r2SCAN+rVV10 gives Ba2MgSbAs (space group Cmc2_1) a modulus of rigidity of 18.9 GPa, a Young's modulus E of 47.9 GPa, a lateral contraction ratio ν of 0.26, a density ρ of 4.73 g cm⁻³, a bulk modulus (K) of 32.7 GPa and a universal anisotropy index (5G_V/G_R + K_V/K_R − 6) of 1.0.
PBEsol+D3 gives magnesium gallium selenide (space group P-42m) a bulk modulus K of 45 GPa.
HSE06 hybrid DFT gives Ca2MnBiO6 (space group C2/m) a calculated energy band gap of 0.00 eV.
r2SCAN meta-GGA gives calcium peroxide (space group Immm) an average volume per atom of 12.7 Å3/atom.
r2SCAN meta-GGA predicts that Li3Zn4SbS8 (space group P-4) has a formation energy from the elements of -0.94 eV per atom.
r2SCAN+SOC predicts that electron carriers in double perovskite Ba2InSbO6 has a Seebeck coefficient at 600 K and a carrier concentration of 1e+18 cm⁻³ of -386 uV/K, a Seebeck coefficient at 600 K and a carrier concentration of 1e+19 cm⁻³ of -197 uV/K and a Seebeck coefficient at 600 K and a carrier concentration of 1e+20 cm⁻³ of -63 uV/K.
r2SCAN meta-GGA gives the C_N-Zn_Al associate in aluminum nitride a binding energy of the complex for C_N⁰ + Zn_Al⁰ ⇌ (C_N–Zn_Al)⁰ (energy cost of separating the pair) of 1.03 eV, a binding energy of the complex for C_N⁰ + Zn_Al⁻ ⇌ (C_N–Zn_Al)⁻ (energy cost of separating the pair) of 0.58 eV and a binding energy of the complex for C_N⁻ + Zn_Al⁻ ⇌ (C_N–Zn_Al)²⁻ (energy cost of separating the pair) of -0.68 eV.
r2SCAN meta-GGA predicts that Co4Ni4Pt (space group I4/mmm) has a slope of ln(magnetic moment) vs. ln(volume) of 0.46 and a bulk modulus (K) of 226 GPa.
r2SCAN meta-GGA predicts that Y2BiIrO8 (space group Cmmm) (T/K = 600) has a κ_L ∥ a (within one 100 nm grain) of 4.4 W/(m·K), a lattice contribution to the thermal conductivity along b within one grain of size 100 nm of 3.4 W/(m·K) and a lattice thermal conductivity along the c axis within a single 100 nm grain of 6.6 W/(m·K).
r2SCAN meta-GGA predicts that Ca2AuP (space group R-3m) has a band gap E_g neglecting spin-orbit coupling (r2SCAN) of 0.40 eV.
r2SCAN+SOC gives electron carriers in SrPtGe3 (space group I4mm) (remark: The undoped crystal's own electrons and holes change the coefficient by 10 μV/K or more up to 10²¹ per cm³ at 300 K, up to 10²¹ at 600 K and up to 10²¹ at 900 K, and the second set's often at heavier doping and lower temperature too. Those values hang on the overlap, and on giving electrons and holes the same relaxation time. HSE06 gives these bands no gap) a peak τ-scaled power factor σS²/τ at 300 K of 1.0 ×10¹⁰ W/(m K² s), a peak τ-scaled power factor σS²/τ at 600 K of 3.2 ×10¹⁰ W/(m K² s) and a peak τ-scaled power factor σS²/τ at 900 K of 5.9 ×10¹⁰ W/(m K² s).
r2SCAN meta-GGA gives ZrCoB4 (space group Pbam) a calculated energy band gap of 0.00 eV.
r2SCAN meta-GGA gives CaSc4Si3O13 (space group P6_3) a magnetic moment of 0.00 Bohr magnetons per atom.
DFT-LDA gives AlSiCN (space group P3m1) a min. optical phonon freq. at Γ (imag. as negative) of 246.7 cm-1, a direction-averaged optical dielectric constant of 5.718, a n_avg (long-wavelength limit, mean over directions) of 2.391 and a n_e − n_o of 0.005.
r2SCAN+rVV10 gives AgSbTe (space group C2/m) an elastic constant C11 of 42.2 GPa, an elastic constant C12 of 17.0 GPa, an elastic constant C13 of 28.5 GPa, an elastic constant C22 of 90.7 GPa, an elastic constant C23 of 30.0 GPa and an elastic constant C33 of 68.2 GPa.
r2SCAN meta-GGA gives yttrium molybdate (space group P-42_1m) (remark: signs depend on the cell's orientation) a second-order nonlinear coefficient d14 of 1.76 pm/V.
r2SCAN+U gives ZnMnSnO4 (space group Imma) an elastic constant C11 of 203 GPa, an elastic constant C12 of 90.5 GPa, an elastic constant C13 of 118 GPa, an elastic constant C22 of 294 GPa, an elastic constant C23 of 126 GPa and an elastic constant C33 of 217 GPa.
PET-OMat-S (machine-learned potential) gives Y2LuScS6 (space group C2/m) a v_t (polycrystal) of 2.937 km s⁻¹ and an elastic Debye temperature θ_D of 349.6 K.
r2SCAN meta-GGA predicts that Pd6Cu5Ge (space group Cmmm) has a C_abs/V of a small sphere in water (400–700 nm) of 20 μm²/μm³ and a C_abs/V of a small sphere in water (700–1350 nm) of 4.5 μm²/μm³.
r2SCAN meta-GGA gives Fe2CoRh (space group P4/mmm) a shortest Fe–Co distance of 2.48 Å and a shortest Fe–Rh distance of 2.58 Å.
r2SCAN meta-GGA predicts that P on Te's site next to P on Te's site in zinc-blende CdTe (space group F-43m) has a metastable (-/2-) double acceptor level above the valence band of 0.29 eV.
GFN1-xTB (tight binding) predicts that Si3Ge4 (space group C2/m) has a hole eff. mass (directional harmonic avg.) of 0.162 m0.
r2SCAN meta-GGA gives Sc2MgRh5B2 (space group P4/mbm) an unscreened intraband plasma energy of 3.32 eV, a minimum principal-axis bare plasma energy ħω_p,min of 3.01 eV, an energy of the lowest-lying plasmon of 13.31 eV, a solar absorptance of an opaque sample of 46 %, a visible transmittance T_vis at a film thickness of 10 nm of 25 % and a spectral extent of optical hyperbolicity of 0.00 eV.
r2SCAN meta-GGA predicts that RhO2 (space group P42/mnm) has a reflectivity at 450 nm of 37 %, a reflectivity at 550 nm of 26 %, a reflectivity at 633 nm of 22 % and a reflectivity at 650 nm of 23 %.
r2SCAN meta-GGA predicts that Mg2Mn3CrS8 (space group C2/m) has a magnetic moment of 0.06 Bohr magnetons per atom.
r2SCAN meta-GGA gives the (001) surface of Zr2Pd3Cu (space group P4mm) (Pd termination above Zr) a WF of 4.81 eV.
r2SCAN meta-GGA predicts that the (111) surface of thenardite (anhydrous sodium sulfate) (space group Fddd) (Na termination above O) has a direction-averaged surface stress (tensile positive) of 0.2 N/m.
HSE06 hybrid DFT gives Rb5Br4F (space group I4) a calculated lowest direct bandgap of 5.48 eV, a calculated E_g (with SOC) of 5.32 eV and a calculated minimum direct band gap with spin-orbit coupling of 5.32 eV.
r2SCAN meta-GGA predicts that Co2Al2Si (space group P-3m1) has a C_abs/V of a small sphere in water (400–700 nm) of 17 μm²/μm³ and a C_abs/V of a small sphere in water (700–1350 nm) of 9.0 μm²/μm³.
Measurements on MnCo2Si (Fm-3m) find an ordered moment of 3.6 μB (L21, for Mn). LAK predicts that Heusler MnCo2Si has an electronic density of states near the Fermi level (within about 0.2 eV) of 0.268 states/eV per atom, an avg. Fermi velocity v_F of 6.006 10⁵ m/s, a near-E_F spin polarization of 89.50 % and a largest local spin magnetic moment μ_spin of 3.208 Bohr magnetons.
HSE06 hybrid DFT predicts that the point defect Te_i in Hg2BeTe3 (space group Cmc2_1) has a (2+/+) double donor level above the valence band of 0.07 eV, a (2+/+) double donor level below the conduction band of 1.15 eV, a (+/0) donor level above the valence band of 0.18 eV and a (+/0) donor level below the conduction band of 1.04 eV.
r2SCAN+rVV10 gives CsAgAsSe3 (space group C2/m) a Bader volume averaged over Cs sites of 36.0 Å^3, a Bader volume averaged over Ag sites of 25.9 Å^3, a Bader volume averaged over As sites of 18.7 Å^3 and a Bader volume averaged over Se sites of 33.7 Å^3.